First-principles data

compound & functional & remark & separation work [J m⁻²] \\
\hline
P63/mmc Ti2AlN(0001) on Fm-3m Li3Sb(111) & r2SCAN+rVV10 & this method failed a lab check: work of separation & 1.58 \\